Simulation summary

the (001) Mg$_{5}$Al$_{7}$O$_{16}$ surface (P2/m) (O-terminated, with Al$_{2}$O beneath) was studied in DFT-r2SCAN, where its vacuum work function equals 7.29 eV.

the (110) ScCo$_{2}$Sb surface (Fm-3m) was studied in DFT-r2SCAN, where its vacuum work function equals 3.91 eV.